Calculated properties

[PBEsol+DMFT] AsLi₂Ni₄P₃ (No. 38): electronic specific-heat coefficient γ = 13.05 mJ/(mol K²)
[PBEsol+DMFT] Ag₂CoSc₃ (No. 123), under biaxial strain of +2.25% in the (001) plane, other dimensions fixed: electronic specific-heat coefficient γ = 15.648 mJ/(mol K²)
[PBEsol+DMFT] Co2Al2Ge (P-3m1): electronic specific-heat coefficient γ = 9.035 mJ/(mol K²)
[PBEsol+DMFT] CaMg2Co (Cmcm), on the lattice of CaMg2Ir: electronic specific-heat coefficient γ = 11.264 mJ/(mol K²)
[PBEsol+DMFT] MoP₂ (No. 12): electronic specific-heat coefficient γ = 1.776 mJ/(mol K²)
[PBEsol+DMFT] AgCu₄Pt₂Ru (No. 166): electronic specific-heat coefficient γ = 32.496 mJ/(mol K²)
[PBEsol+DMFT] YFePdSi2 (I-4m2), (100) surface, 7.9 Å film: electronic specific-heat coefficient γ = 14.310 mJ/(mol K²)
[PBEsol+DMFT] GaNiZn (No. 47): electronic specific-heat coefficient γ = 2.592 mJ/(mol K²)
[PBEsol+DMFT] HfZrTiN2 (R3m): electronic specific-heat coefficient γ = 4.600 mJ/(mol K²)
[PBEsol+DMFT] shandite-type In₂Ni₃Se₂, (112̄0) biaxial strain, ε = -0.75%: electronic specific-heat coefficient γ = 10.381 mJ/(mol K²)
[PBEsol+DMFT] (100) In₂Rh₂Sn surface (No. 127), 3.5 Å thick film: electronic specific-heat coefficient γ = 10.360 mJ/(mol K²)
[PBEsol+DMFT] Al₂Hf₂Ir₂MnNi (No. 115): electronic specific-heat coefficient γ = 16.632 mJ/(mol K²)
[PBEsol+DMFT] ε-NNb, at 6 GPa: electronic specific-heat coefficient γ = 3.358 mJ/(mol K²); vs observed: NNb (phase not stated) at ambient pressure: Sommerfeld coefficient = 2.6 mJ/(mol K²) (low-temperature specific heat)
[PBEsol+DMFT] Hf3Ni3Ge2Si (P-62m): electronic specific-heat coefficient γ = 11.538 mJ/(mol K²)
[PBEsol+DMFT] Hf₂N₆Ti₃Zr (No. 12): electronic specific-heat coefficient γ = 11.86 mJ/(mol K²)
[PBEsol+DMFT] PdSe₂ (No. 205), uniaxial strain ε = -1% along [010]: electronic specific-heat coefficient γ = 4.911 mJ/(mol K²)
[PBEsol+DMFT] D022 VAl3 (I4/mmm): electronic specific-heat coefficient γ = 3.064 mJ/(mol K²)
[PBEsol+DMFT] ZrNb4VN6 (R3): electronic specific-heat coefficient γ = 12.25 mJ/(mol K²)
[PBEsol+DMFT] MoNi₃Pt₄W (No. 8): electronic specific-heat coefficient γ = 13.392 mJ/(mol K²)
[PBEsol+DMFT] Al₈MoNiTa₂ (No. 156): electronic specific-heat coefficient γ = 6.07 mJ/(mol K²)
[PBEsol+DMFT] Cu₂RhTi (No. 139), uniaxial strain ε = -3% along [100]: electronic specific-heat coefficient γ = 4.108 mJ/(mol K²)
[PBEsol+DMFT] GaNiPt (No. 2): electronic specific-heat coefficient γ = 3.954 mJ/(mol K²)
[PBEsol+DMFT] CoCuAs (P4/nmm): electronic specific-heat coefficient γ = 10.158 mJ/(mol K²)
[PBEsol+DMFT] N₂RuSr₂ (No. 139): electronic specific-heat coefficient γ = 2.000 mJ/(mol K²)
[PBEsol+DMFT] hcp Co, uniaxial strain ε = -0.8% along [11̄00]: electronic specific-heat coefficient γ = 12.29 mJ/(mol K²); vs observed: unstrained Co (P63/mmc): Sommerfeld coefficient = 4.5 mJ/(mol K²)
[PBEsol+DMFT] As₂OTiZr (No. 12): electronic specific-heat coefficient γ = 3.025 mJ/(mol K²)
[PBEsol+DMFT] (110) Ni₄PdPt₃ surface (No. 99), 3.8 Å thick film: electronic specific-heat coefficient γ = 90.16 mJ/(mol K²)
[PBEsol+DMFT] AsNi₅Tl (No. 123): electronic specific-heat coefficient γ = 5.180 mJ/(mol K²)
[PBEsol+DMFT] CoTi₅ (No. 123): electronic specific-heat coefficient γ = 23.628 mJ/(mol K²)
[PBEsol+DMFT] LaNiSb₂ (No. 129), under biaxial strain of +1% in the (110) plane, other dimensions fixed: electronic specific-heat coefficient γ = 7.056 mJ/(mol K²)
[PBEsol+DMFT] CaFO₄Ru (No. 12): electronic specific-heat coefficient γ = 27.048 mJ/(mol K²)
[PBEsol+DMFT] Co₂MoNb₃ (No. 42): electronic specific-heat coefficient γ = 14.028 mJ/(mol K²)